Simulation summary

Crystal; Symmetry; System; Functional; Defect formation energy of the 0 charge state for EF at the valence band edge [eV]
InAl2P3; Cc; In on Al's site, site 4a at 0.0 0.25 0.5, in the growth that favours it most; r²SCAN with HSE06 band edges; 0.07